r2SCAN gives CdPbSrO2Br2 (Cm) a Cd rms displacement from equilibrium along a, ⟨u_a²⟩^(1/2), at 298 K of 0.092 Å, an RMS atomic displacement (Cd, b axis, 298 K) of 0.131 Å, an rms displacement of Cd along c at 298 K of 0.140 Å, an O rms displacement from equilibrium along a, ⟨u_a²⟩^(1/2), at 298 K of 0.098 Å, an RMS atomic displacement (O, b axis, 298 K) of 0.106 Å and an rms displacement of O along c at 298 K of 0.112 Å.
r2SCAN+rVV10 gives Sr3Ge2P4 (P21/c) a Sr rms displacement from equilibrium along a, ⟨u_a²⟩^(1/2), at 298 K of 0.097 Å, an RMS atomic displacement (Sr, b axis, 298 K) of 0.096 Å, an rms displacement of Sr along c at 298 K of 0.097 Å, a Ge rms displacement from equilibrium along a, ⟨u_a²⟩^(1/2), at 298 K of 0.086 Å, an RMS atomic displacement (Ge, b axis, 298 K) of 0.082 Å and an rms displacement of Ge along c at 298 K of 0.082 Å.
r2SCAN+U gives SrV10O15 (Cmce) an O rms displacement from equilibrium along a, ⟨u_a²⟩^(1/2), at 298 K of 0.069 Å, an RMS atomic displacement (O, b axis, 298 K) of 0.070 Å and an rms displacement of O along c at 298 K of 0.071 Å.
r2SCAN+U predicts that VNaRb2OF5 (I4mm) has an rms displacement of Rb along c at 298 K of 0.116 Å, a √⟨u_⊥c²⟩ of Rb at 298 K of 0.115 Å, an rms displacement of Na along c at 298 K of 0.106 Å, a √⟨u_⊥c²⟩ of Na at 298 K of 0.104 Å, an rms displacement of V along c at 298 K of 0.084 Å and a √⟨u_⊥c²⟩ of V at 298 K of 0.082 Å.
r2SCAN gives CaPdC2O6 (R-3) an rms displacement of O along c at 298 K of 0.122 Å and a √⟨u_⊥c²⟩ of O at 298 K of 0.095 Å.
r2SCAN gives BiP4O12 (C2/c) a Bi rms displacement from equilibrium along a, ⟨u_a²⟩^(1/2), at 298 K of 0.080 Å, an RMS atomic displacement (Bi, b axis, 298 K) of 0.082 Å, an rms displacement of Bi along c at 298 K of 0.081 Å, a P rms displacement from equilibrium along a, ⟨u_a²⟩^(1/2), at 298 K of 0.081 Å, an RMS atomic displacement (P, b axis, 298 K) of 0.080 Å and an rms displacement of P along c at 298 K of 0.090 Å.
r2SCAN predicts that double perovskite IrCaSr2O6 has an Ir rms displacement from equilibrium along a, ⟨u_a²⟩^(1/2), at 298 K of 0.056 Å, an RMS atomic displacement (Ir, b axis, 298 K) of 0.056 Å, an rms displacement of Ir along c at 298 K of 0.057 Å, an O rms displacement from equilibrium along a, ⟨u_a²⟩^(1/2), at 298 K of 0.092 Å, an RMS atomic displacement (O, b axis, 298 K) of 0.093 Å and an rms displacement of O along c at 298 K of 0.094 Å.
r2SCAN predicts that Sc2BaS4 (Cmcm) has a S rms displacement from equilibrium along a, ⟨u_a²⟩^(1/2), at 298 K of 0.087 Å, an RMS atomic displacement (S, b axis, 298 K) of 0.093 Å and an rms displacement of S along c at 298 K of 0.091 Å.
r2SCAN+U+rVV10 predicts that C4H6Mn2O6 (P2_1/c) has a Mn rms displacement from equilibrium along a, ⟨u_a²⟩^(1/2), at 298 K of 0.119 Å, an RMS atomic displacement (Mn, b axis, 298 K) of 0.099 Å, an rms displacement of Mn along c at 298 K of 0.102 Å, a H rms displacement from equilibrium along a, ⟨u_a²⟩^(1/2), at 298 K of 0.180 Å, an RMS atomic displacement (H, b axis, 298 K) of 0.248 Å and an rms displacement of H along c at 298 K of 0.266 Å.
r2SCAN gives α-PbO2-type SnO2 (Pbcn) a Sn rms displacement from equilibrium along a, ⟨u_a²⟩^(1/2), at 298 K of 0.056 Å, an RMS atomic displacement (Sn, b axis, 298 K) of 0.055 Å, an rms displacement of Sn along c at 298 K of 0.052 Å, an O rms displacement from equilibrium along a, ⟨u_a²⟩^(1/2), at 298 K of 0.075 Å, an RMS atomic displacement (O, b axis, 298 K) of 0.072 Å and an rms displacement of O along c at 298 K of 0.068 Å.
r2SCAN+U gives UB4O8 (C2/c) a U rms displacement from equilibrium along a, ⟨u_a²⟩^(1/2), at 298 K of 0.056 Å, an RMS atomic displacement (U, b axis, 298 K) of 0.063 Å, an rms displacement of U along c at 298 K of 0.054 Å, a B rms displacement from equilibrium along a, ⟨u_a²⟩^(1/2), at 298 K of 0.060 Å, an RMS atomic displacement (B, b axis, 298 K) of 0.057 Å and an rms displacement of B along c at 298 K of 0.060 Å.
r2SCAN+U gives NiCu2F5 (Cmcm) a F rms displacement from equilibrium along a, ⟨u_a²⟩^(1/2), at 298 K of 0.139 Å, an RMS atomic displacement (F, b axis, 298 K) of 0.141 Å and an rms displacement of F along c at 298 K of 0.131 Å.
r2SCAN+rVV10 gives niobium(V) oxychloride (NbOCl3) (P-42_1m) an rms displacement of Nb along c at 298 K of 0.074 Å, a √⟨u_⊥c²⟩ of Nb at 298 K of 0.129 Å, an rms displacement of O along c at 298 K of 0.078 Å, a √⟨u_⊥c²⟩ of O at 298 K of 0.156 Å, an rms displacement of Cl along c at 298 K of 0.156 Å and a √⟨u_⊥c²⟩ of Cl at 298 K of 0.145 Å.